Simulation summary

NaLi2IBr2 in Cmc21 / r2SCAN+rVV10 / average atomic basin volume of sodium from Bader analysis: 10.7 Å3 / average atomic basin volume of lithium from Bader analysis: 3.9 Å3 / average atomic basin volume of iodine from Bader analysis: 61.5 Å3 / average atomic basin volume of bromine from Bader analysis: 46.1 Å3
GaAg2La3 in P-3m1, trigonal / DFT-r2SCAN / saturation magnetic polarisation Js: 0.031 T / P(EF): 28 %